Computed values

At the r2SCAN+U level, trigonal Ni<sub>15</sub>Ti<sub>4</sub>O<sub>24</sub> in P-3m1 shows a site magnetic moment (max.) of 1.69 μB, a μ_0M_s of 0.43 T and an energy by which FM order is favored over the best competing order of -45 meV per magnetic atom.
At the PBEsol level, YErPd2As2P2 in P4mm (1 + 1 superlattice) shows a formation energy per atom of -0.97 eV per atom.
According to r2SCAN, MgPd2Ga in Cmcm has a first-neighbor distance r(Pd–Ga) of 2.65 angstrom and a first-neighbor distance r(Mg–Pd) of 2.68 angstrom.
At the r2SCAN level, orthorhombic Mg<sub>2</sub>RhIn<sub>2</sub> in Ibam shows a mean Bader atomic volume of magnesium of 8.3 Å³, a mean Bader atomic volume of rhodium of 26.4 Å³ and a mean Bader atomic volume of indium of 32.3 Å³.
According to r2SCAN, BaMgPt2Ga2 in P-3m1 has a N(E<sub>F</sub>) including spin-orbit coupling of 0.44 per eV per atom.
At the r2SCAN level, orthorhombic K<sub>8</sub>Au<sub>2</sub>OSe in Cmmm shows a Re ε<sub>r</sub> at 633 nm wavelength of 3.6 and an absorptive part ε<sub>2</sub> of the complex permittivity for 633 nm light of 0.99.
At the r2SCAN with spin–orbit coupling level, p-type carriers in davidlloydite (Zn<sub>3</sub>(AsO<sub>4</sub>)<sub>2</sub>·4H<sub>2</sub>O) (remark: The holes are so heavy that they may hop rather than move in bands, which the calculation assumes) shows an absolute Seebeck coefficient S(T = 600 K) at doping level N = 1e+18 cm⁻³ of 820 μV K⁻¹, an absolute Seebeck coefficient S(T = 600 K) at doping level N = 1e+19 cm⁻³ of 621 μV K⁻¹, an absolute Seebeck coefficient S(T = 600 K) at doping level N = 1e+20 cm⁻³ of 423 μV K⁻¹ and an absolute Seebeck coefficient S(T = 600 K) at doping level N = 1e+21 cm⁻³ of 224 μV K⁻¹.
According to derived from AMSET without the carriers' screening of phonons (r2SCAN's bands fitted to HSE06's, with spin-orbit coupling), and from the phonons' Boltzmann equation (r2SCAN), Ca2AsI in R-3m has an n-type zT_max at 600 K with κ<sub>lat</sub> extrapolated from 300 K of 0.398.
According to PET-OMat-S (machine-learned potential), orthorhombic YLuAu<sub>6</sub> in Pmm2 (+1.5% uniaxial strain along [001], other dimensions held) has a strain energy of 2.306 meV atom⁻¹ and a uniaxial stress (+ tensile, − compressive) of 2.370 GPa.
According to r2SCAN, rhombohedral ordered Ca<sub>2</sub>Ge<sub>0.5</sub>Si<sub>0.5</sub> in R-3m (at 300 K) has a frequency below which phonons contribute 50% of κ<sub>L</sub> in 100 nm grains of 92 cm-1 and a frequency below which phonons contribute 90% of κ<sub>L</sub> in 100 nm grains of 170 cm-1.
At the HSE06 level, rhombohedral SrCaNBr in R-3m (on the lattice of SrCaNI) shows a lowest zone-center optical phonon frequency (negative if imaginary) of 34.14 cm-1.
According to r2SCAN, cubic Hf<sub>3</sub>Pt<sub>3</sub>As<sub>4</sub> in I-43d has a G of 42.5 GPa, an elastic modulus of 117 GPa, a Poisson's ratio of 0.38, a calculated density of 12.9 g/cc, a B of 160 GPa and a universal anisotropy index A^U of 0.46.
At the rVV10 level, a two-dimensional crystal of monoclinic iron cobalt telluride FeCoTe4 in No. 10 (1-layer) shows an energy of cleavage of 0.65 J m-2.
At the r2SCAN+rVV10 level, FePt(100) [P4/mmm] on top of Sb<sub>2</sub>Te<sub>2</sub>Se(0001) [R-3m] shows a shortest nearest-neighbor distance across the interface of 2.69 angstrom and an interface dipole Δ of 0.49 eV.
According to r2SCAN, monoclinic ordered In<sub>0.5</sub>Ga<sub>1.5</sub>O<sub>3</sub> in Cm has a calculated density of 6.12 g/cc, a formation energy ΔE<sub>cp</sub> relative to the most competing phases of 23 meV atom⁻¹ and an atomisation energy per atom of 4.80 eV per atom.
At the r2SCAN level, Sr2InGa in P4/mmm shows a DOS at the Fermi level of 0.22 per eV per atom.
At the r2SCAN level, PrRuGe in P4/nmm shows a plasma energy of 3.25 eV, a root-mean-square Fermi velocity of 3.45 ×10⁵ m/s, a product of electrical resistivity ρ and carrier mean free path λ of 16.9 ×10⁻¹⁶ Ω m², a ħω_p,min of 3.14 eV, a ħω_p (max) of 3.46 eV and a resistivity × MFP along the best axis of 15.6 ×10⁻¹⁶ Ω m².
At the rVV10 level, monoclinic MoVS<sub>3</sub>Se in Pm shows an average DOS within approximately ±0.2 eV of the Fermi level of 0.554 states/eV per atom, an arithmetic mean of the Voigt and Reuss shear moduli of 28.77 GPa, a Hill Young's modulus E<sub>H</sub> of 73.11 GPa and a ν<sub>H</sub> of 0.271.
According to r2SCAN+rVV10, F-43m GaP(110) on P212121 BaSiO3(001) has a work of interfacial separation of 0.823 J m-2, a shortest nearest-neighbor distance across the interface of 2.02 angstrom and an interface dipole Δ of 2.67 eV.
According to r2SCAN, Ba2TaO5 in Pnma has a distance to the convex hull of 86 meV atom⁻¹, an atomisation energy per atom of 6.25 eV per atom, a calculated density of 6.94 g/cc and a formation energy with SOC of -2.974 eV per atom.
At the r2SCAN level, tetragonal Y<sub>2</sub>Ir<sub>3</sub>PdGe<sub>4</sub> in P-4m2 shows a ρλ along the worst axis of 57.0 ×10⁻¹⁶ Ω m².
According to r2SCAN with spin–orbit coupling, electrons as charge carriers in tetragonal Ag<sub>2</sub>GaBS<sub>4</sub> in I-4 has an absolute Seebeck coefficient S(T = 900 K) at doping level N = 1e+18 cm⁻³ of -451 μV K⁻¹, an absolute Seebeck coefficient S(T = 900 K) at doping level N = 1e+19 cm⁻³ of -258 μV K⁻¹ and an absolute Seebeck coefficient S(T = 900 K) at doping level N = 1e+20 cm⁻³ of -109 μV K⁻¹.
At the r2SCAN level, orthorhombic BaAg<sub>3</sub>Zn<sub>2</sub> in Cmcm shows a DOS at the Fermi level of 0.42 per eV per atom.
At the r2SCAN+rVV10 with HSE06 band edges level, 1L-WS<sub>2</sub> supported on Zn(10-10) (remark: this method failed a lab check: a barrier's change between two contacts, against spectra) shows an n-type Schottky barrier of 0.688 eV and a p-type Schottky barrier of 1.379 eV.
According to r2SCAN, tetragonal Sc<sub>5</sub>IrAl<sub>4</sub> in P4/mmm has a Re ε<sub>r</sub> at 633 nm wavelength of 0.08 and an absorptive part ε<sub>2</sub> of the complex permittivity for 633 nm light of 31.
According to r2SCAN+U, monoclinic Sr<sub>2</sub>HfMoO<sub>6</sub> in P2<sub>1</sub>/c has a Mo-projected spin moment magnitude from a calculation with spin-orbit coupling of 1.08 μB.
According to r2SCAN with HSE06 band edges, Pb<sub>Bi</sub> in monoclinic BiPO<sub>4</sub> in P2<sub>1</sub>/m has an acceptor ionization energy (0/-) of 1.34 eV and a (0/-) level's depth below the conduction band minimum of 3.94 eV.
At the r2SCAN level, monoclinic Y<sub>2</sub>RuSi in P2<sub>1</sub>/m shows a reflection dip wavelength λ<sub>dip</sub> of 550 nm and a reflectance R(λ<sub>dip</sub>) of 51 %.
At the r2SCAN level, tetragonal SrIr<sub>4</sub>Ga<sub>3</sub>Bi in P4/nmm (remark: the magnetic order is undecided) shows a net magnetization of 0.05 μ_B/atom.
At the r2SCAN level, tetragonal Ba<sub>2</sub>Ag<sub>3</sub>Sn<sub>5</sub> in P-4m2 shows a volume-normalised absorption cross-section of a small spherical particle in water over 400–700 nm of 15 μm²/μm³ and a volume-normalised absorption cross-section of a small spherical particle in water over 700–1350 nm of 4.7 μm²/μm³.
According to r2SCAN+rVV10, ThRh<sub>3</sub>(100) [Pm-3m] on top of W<sub>2</sub>B(211) [I4/mcm] has a work of interfacial separation of 5.68 J m-2, a shortest nearest-neighbor distance across the interface of 2.09 angstrom and a V<sub>CPD</sub> of -0.06 eV.
According to r2SCAN+rVV10 shifted to the HSE06 gap, monoclinic RaPoO<sub>3</sub> in P2<sub>1</sub>/m has a RI (long-wavelength limit) of 2.10, an ε<sub>∞</sub> of 4.40, a n(589 nm) of 2.18, a double refraction at long wavelengths of 0.265, a Δn(589 nm) of 0.341 and an Abbe number of 15.